Simulation summary

r2SCAN with HSE06 band edges gives ordered BeTe0.6Se0.4 (No. 119) a p-type Fermi-level pinning energy relative to the valence band maximum of -0.84 eV and an EC − EF at the n-type dopability limit of 0.55 eV. r2SCAN with HSE06 band edges predicts that rhombohedral B4C (remark: Its two limits cross in one growth, so at every Fermi level some native defect's formation energy is below zero, and by these energies the crystal would disorder or decompose in that growth) has a p-type Fermi-level pinning energy relative to the valence band maximum of 0.46 eV and an EC − EF at the n-type dopability limit of 2.40 eV. r2SCAN with HSE06 band edges predicts that Mg6SnO8 (No. 225) (remark: The perfect crystal gains by a distortion that a defect or a carrier set off in another calculation, so it is probably unstable at 0 K, and these numbers are for the undistorted form) has a p-type Fermi-level pinning energy relative to the valence band maximum of 2.40 eV and an EC − EF at the n-type dopability limit of 1.40 eV.